Computed values

Within r2SCAN, SnCo4Sc [F-43m] is found to have a nearest neighbours (Co–Co) of 2.43 Å, a nearest neighbours (Sc–Co) of 2.87 Å and a nearest neighbours (Co–Sn) of 2.88 Å. ScLa3Ba3Se8 [R-3m] was studied in r²SCAN+rVV10, where its nearest neighbours (Sc–Se) equals 2.81 Å, its nearest neighbours (La–Se) equals 3.03 Å and its nearest neighbours (Ba–Se) equals 3.21 Å. In3AuSr2 [Cm] was studied in r2SCAN, where its nearest neighbours (Au–In) equals 2.82 Å, its nearest neighbours (In–In) equals 2.93 Å, its nearest neighbours (Sr–In) equals 3.36 Å and its nearest neighbours (Sr–Au) equals 3.39 Å. ZrMg2 [Cmcm] was studied in r2SCAN, where its nearest neighbours (Zr–Zr) equals 3.08 Å and its nearest neighbours (Mg–Mg) equals 3.09 Å. Y2SiTe [R-3m] was studied in r²SCAN+rVV10, where its nearest neighbours (Y–Si) equals 2.89 Å and its nearest neighbours (Y–Te) equals 3.15 Å. KLuS2O8 [R-3] was studied in r2SCAN, where its nearest neighbours (S–O) equals 1.44 Å, its nearest neighbours (Lu–O) equals 2.20 Å and its nearest neighbours (K–O) equals 2.97 Å. Within r2SCAN, Au9Ag2Sr3 [Immm] is found to have a nearest neighbours (Au–Au) of 2.72 Å, a nearest neighbours (Ag–Au) of 2.86 Å and a nearest neighbours (Sr–Au) of 3.24 Å. Within r²SCAN+U, CrLi2O2 [Immm] is found to have a nearest neighbours (Li–O) of 1.93 Å and a nearest neighbours (Cr–O) of 2.01 Å. Within r2SCAN, ZnRuY3 [Fmmm] is found to have a nearest neighbours (Zn–Zn) of 2.44 Å and a nearest neighbours (Y–Ru) of 2.84 Å. Within r2SCAN, La3CoSn3 [C2/m] is found to have a nearest neighbours (Co–Sn) of 2.69 Å, a nearest neighbours (Sn–Sn) of 3.04 Å, a nearest neighbours (La–Sn) of 3.24 Å and a nearest neighbours (La–Co) of 3.25 Å. antiperovskite InNd3C was studied in r2SCAN, where its nearest neighbours (Nd–C) equals 2.57 Å and its nearest neighbours (Nd–In) equals 3.63 Å. Within r2SCAN, BaNi5Si3 [Cmcm] is found to have a nearest neighbours (Ni–Si) of 2.24 Å and a nearest neighbours (Ba–Si) of 3.24 Å. Within r2SCAN, LaPd5Si2 [Immm] is found to have a nearest neighbours (Pd–Si) of 2.36 Å and a nearest neighbours (La–Si) of 3.21 Å. Sn4USe7 [Cm] was studied in r²SCAN+rVV10, where its nearest neighbours (Sn–Se) equals 2.64 Å and its nearest neighbours (U–Se) equals 2.77 Å. Within r2SCAN, Cr3V [Fm-3m] is found to have a nearest neighbours (Cr–Cr) of 2.55 Å and a nearest neighbours (V–Cr) of 2.55 Å. Within r2SCAN, AlCoFeMn [F-43m] is found to have a nearest neighbours (Fe–Al) of 2.49 Å, a nearest neighbours (Mn–Co) of 2.49 Å and a nearest neighbours (Mn–Fe) of 2.49 Å.